First-principles data

We ran r2SCAN and r2SCAN+rVV10 on Ca4Bi2O in I4/mmm and found that its total (electronic + ionic) dielectric constant is 25.
When corundum-type diindium trioxide in R-3c (under biaxial strain of +1.5% in the (11-20) plane, other dimensions fixed) is calculated with PBEsol (remark: doubtful), the total (electronic + ionic) dielectric constant is 14.
When potassium silver trifluoride in Pnma is calculated with PBEsol+U, the total (electronic + ionic) dielectric constant is 8.
When YNaO2 in C2/m is calculated with PBEsol (remark: doubtful: it relaxed to a cell whose proportions differ from the given one's by over 8%), the total (electronic + ionic) dielectric constant is 14.